| Formula | Symmetry | System | Method | Remark | Result | observed |
|---|---|---|---|---|---|---|
| ScB12 | Fm-3m | dilute Mg solute on Sc's site | r²SCAN | - | heat of solution at saturation 1.32 eV; change of volume 0.8 Å³ per solute atom; strongest binding with a neighbouring vacancy 0.19 eV | - |
| CaO$_2$ | C2/c, no. 15 | +3% axial strain in the [010] direction | r²SCAN | - | lattice constant a 7.036 Å; lattice constant b 3.664 Å; lattice constant c 6.628 Å; density 3.201 g/cm³; mean distance to the nearest neighbour 1.790 Å; shortest distance from O to its first shell of neighbours 1.490 Å | unstrained CaO2 (I4/mmm): density = 3.23 g/cm³ |
| K2AsBr5 | I4mm | - | r2SCAN+rVV10 | - | mean Bader basin volume (K) 23.1 Å³; mean Bader basin volume (As) 18.8 Å³; mean Bader basin volume (Br) 38.3 Å³ | - |
| Cu$_2$ScGaO$_4$ | P-3m1, no. 164 | - | r²SCAN | - | highest phonon frequency 764 cm-1; highest longitudinal phonon frequency at gamma 762 cm-1; mean phonon frequency 339 cm-1; Debye temperature of the mean phonon frequency 651 K; widest phonon gap 36 cm-1; zero point energy 63.1 meV/atom | - |
| BaAg$_5$In | I-4m2, no. 119 | - | r²SCAN | - | shear modulus 19.9 GPa; Young's modulus 54.2 GPa; Poisson ratio 0.36; density 8.56 g/cm³; hydrostatic bulk modulus 64.6 GPa; universal anisotropy index 0.51 | - |
| CaGa$_2$S$_2$Se$_2$ | Cccm, no. 66 | - | r²SCAN | - | formation energy -1.24 eV per atom | - |
| Ti$_2$Cu$_2$Zn | I4/mmm, no. 139 | - | r²SCAN | - | quadrupole coupling size (Cu) 13.8 MHz; highest NQR line (Cu) 6.92 MHz; field gradient Vzz (Zn) -2.36 ×10²¹ V/m²; field gradient's asymmetry (Zn) 0.00; quadrupole coupling size (Zn) 6.96 MHz; highest NQR line (Zn) 2.09 MHz | - |
| a-Ag$_{22}$In$_7$Se$_{71}$ | - | - | r2SCAN+rVV10 | a learned potential made the glass; this method failed its lab check; its conductivities tend to be low | Allen-Feldman thermal conductivity (100 K) 0.165 W/(m K); Allen-Feldman thermal conductivity (150 K) 0.173 W/(m K); Allen-Feldman thermal conductivity (200 K) 0.177 W/(m K); Allen-Feldman thermal conductivity (250 K) 0.178 W/(m K); Allen-Feldman thermal conductivity (400 K) 0.180 W/(m K); Allen-Feldman thermal conductivity (500 K) 0.180 W/(m K) | - |
| AgGaGeSe$_4$ | I-4, no. 82 | - | r2SCAN+rVV10 | - | vibrational free energy (50 K) 27 meV/atom; vibrational free energy (100 K) 21 meV/atom; vibrational free energy (200 K) -3 meV/atom; vibrational free energy (298 K) -38 meV/atom; vibrational free energy (600 K) -188 meV/atom; vibrational free energy (1000 K) -446 meV/atom | - |
| stringhamite (CaCuSiO$_4$·H$_2$O) | - | - | r2SCAN+U | - | electrons per atom (filled shells, O 2p) 5.2; band centre from the valence band top (filled shells, O 2p) -2.93 eV | - |
| Tl$_2$CdPuSe$_4$ | P2/m, no. 10 | - | r2SCAN+rVV10 shifted to the HSE06 gap | - | refractive index at long wavelengths 3.65; electronic permittivity 13.3; refractive index at 589 nm 3.07; birefringence at long wavelengths 0.648; birefringence at 589 nm 0.247; onset of direct absorption at 1 per μm 0.43 eV | - |
| Ta3Co4Ag | P3m1 | - | PET-OMat-S (machine-learned potential) | - | formation energy 0.29 eV per atom | - |
| MgO | Fm-3m | temperature: 300, grain: 20 | Boltzmann equation in r2SCAN | - | mean lattice thermal conductivity at 300 K by the Boltzmann equation in r2SCAN 58.26 W/(m K); lattice thermal conductivity in its worst direction at 300 K by the Boltzmann equation in r2SCAN 58.26 W/(m K); ratio of the best direction's lattice thermal conductivity to the worst's at 300 K by the Boltzmann equation in r2SCAN 1.00; mean width of the phonons, as a share of their frequency, at 300 K by the Boltzmann equation in r2SCAN 0.72 %; share of the lattice thermal conductivity that is tunnelling between modes at 300 K by the Boltzmann equation in r2SCAN 0.40 %; mean lattice thermal conductivity in r2SCAN at 300 K in grains of 20 nm 20.0 W/(m K) | thermal conductivity = 37 W/(m K) (NaCl structure) |
| Sn$_2$TeAt$_2$ | R-3m, no. 166 | - | r2SCAN+rVV10 | - | mean electron effective mass 0.20 electron masses | - |
| NiPuF$_6$ | R-3, no. 148 | - | r2SCAN+U | - | net magnetic moment 0.25 μB per atom | - |
| BeSn(BO3)2 | R-3 | - | r²SCAN | - | net magnetic moment 0.00 μB per atom | - |